Computed values

DFT (r2SCAN) run on LuMnNi3Rh (space group R3m) finished: conventional cell volume (hexagonal axes, 18 atoms) = 252.5 Å³
DFT-PBEsol run on Ge4S2SeTe (space group Cm) finished: conventional cell volume (16 atoms) = 350.2 Å³